First-principles data

r²SCAN predicts that Ir2La8RhRu (No. 10) has a 5d-projected electron count per La site in the occupied bands of 2.0, a centre of gravity of the occupied La 5d states with respect to the Fermi energy of -2.01 eV, a 4f-projected electron count per La site in the occupied bands of 0.2, a centre of gravity of the occupied La 4f states with respect to the Fermi energy of -2.20 eV, a 4d-projected electron count per Ru site in the occupied bands of 7.4 and a centre of gravity of the occupied Ru 4d states with respect to the Fermi energy of -2.09 eV.

r2SCAN shifted to the HSE06 gap gives As2O8PbPu (No. 12) a direct-transition absorption onset at α = 1 × 10⁴ cm⁻¹ of 3.55 eV, a calculated excess of the optical onset over the energy gap of 0.48 eV, a direct-transition absorption onset at α = 10 × 10⁴ cm⁻¹ of 4.75 eV, a direct absorption coefficient at 589 nm of 0.00 per μm and a limiting efficiency of a 0.5-micrometre-thick solar cell based on the direct absorption spectrum of 1.4 %.

r²SCAN predicts that B10FeLa2 (No. 55) has a bulk elastic modulus of 183 GPa.

r²SCAN predicts that the Au3RbSi(11-20) surface (No. 160) (film 10.2 angstroms in thickness) has a CBM depth below vacuum of 3.7 eV.

r²SCAN predicts that the Zr_Al–Be_Al pair in AlN has a lowest energy found at a separation of 4.37 Å relative to the nearest-neighbor pair (charge state 0) of 0.31 eV.

r²SCAN gives BaMg2AgZn (I4mm) a real relative permittivity (n² − k²) at 633 nm of -8.4 and an imaginary part of the dielectric constant at a wavelength of 633 nm of 12.

r2SCAN+rVV10 predicts that SrAu2S2 (I41/amd) has a volume per atom of 24 Å³/atom.

r²SCAN gives Ca2LaO6Ta (No. 2) a rigidity modulus of 69 GPa and a Young's modulus of elasticity of 177 GPa.

PBEsol+DMFT at 600 K with a fixed double counting, paramagnetic gives CTi8 (No. 225) (double counting: fixed, bands: pbesol, kelvin: 600) a paramagnetic DMFT band gap of 0.0 eV, a DMFT quasiparticle mass enhancement m*/mb of 1.20, a Sommerfeld coefficient γ per formula unit from DMFT of 27.0 mJ/(mol K²), a largest long-lived local moment of the paramagnet along a single axis from dynamical mean-field theory of 0.26 μ_B and a largest equal-time local moment ⟨m_z²⟩^(1/2) from dynamical mean-field theory (DMFT) of 1.69 μ_B.

HSE06 predicts that Li3In2AlTe6 (I-42d) has a calculated Eg (direct) of 2.50 eV.

r2SCAN+rVV10 shifted to the HSE06 gap gives AlBi2Rb3 (No. 72) a long-wavelength refractive index of 2.90, an optical dielectric constant of 8.42, a real refractive index (589 nm) of 3.11, a double refraction at long wavelengths of 0.178, an optical birefringence at 589 nm of 0.321 and a direct-transition absorption onset at α = 1 × 10⁴ cm⁻¹ of 0.93 eV.

r²SCAN gives ordered Cs0.5K0.5ClO4 (No. 166) a 5p-projected electron count per Cs site in the occupied bands of 6.0, an occupied Cs 5p band center relative to the valence band maximum of -5.19 eV, a 3p-projected electron count per K site in the occupied bands of 6.0, an occupied K 3p band center relative to the valence band maximum of -10.50 eV, a 3p-projected electron count per Cl site in the occupied bands of 1.4 and an occupied Cl 3p band center relative to the valence band maximum of -6.98 eV.

r2SCAN+U gives NaMnCrF6 (P321) a magnetic polarization J of 0.60 T. Experimentally, NaMnCrF6 (phase not stated) has a saturation moment per atom of 0.67 μB (4.2 K).

r2SCAN+U predicts that maricite FeNaO4P has a zz component of the P electric-field-gradient tensor in its principal axis system of -1.16 ×10²¹ V/m² and an asymmetry parameter η of the P EFG tensor of 0.73.

r²SCAN predicts that N2PaSeY (No. 107) has a calculated bandgap energy of 1.9 eV.

r²SCAN gives Ga3YZn4 (No. 123) a 4p-projected electron count per Ga site in the occupied bands of 3.2 and a centre of gravity of the occupied Ga 4p states with respect to the Fermi energy of -3.17 eV.